{"compound": "ordered Ba2Si0.5Ge0.5O2Se2", "space_group": "Pm", "method": "GGA-PBEsol", "unit cell volume (14 atoms) [Å³]": 317.3}